{"formula": "Sc2OsIr(3 1 1) slab", "sg": "Fm-3m, No. 225", "xc": "r²SCAN", "surface formation energy [J/m²]": 2.2}
{"formula": "Zr5Fe4Rh", "sg": "P4/mmm", "case": "(101) surface, 6.2 Å film", "xc": "GGA-PBEsol", "surface formation energy [J/m²]": 2.5}
{"formula": "Cu27Se16", "sg": "Pm", "case": "(011) surface", "xc": "r²SCAN", "remark": "perhaps lowered by a distortion", "surface formation energy [J/m²]": 0.2}
{"formula": "NiCr2Se4(4 0 -1) slab", "sg": "C2/m, No. 12", "case": "outermost layer Se, subsurface Cr, Se and Ni", "xc": "r²SCAN", "surface formation energy [J/m²]": 0.7}